- MnFe₈Co₃Ni₄ in P4mm, tetragonal: HSEsol (remark: another spin order may be lower) magnetic moment 35.16 μB/formula unit
- TlAg2BaTe4 in I4mm: r2SCAN+rVV10 magnetic moment 0.00 μB/formula unit
- Bi₄GeTe₇ in P3̄m1, trigonal: r2SCAN+rVV10 magnetic moment 0.00 μB/formula unit
- Th3Sb4 in I-43d: r2SCAN+rVV10 magnetic moment 0.00 μB/formula unit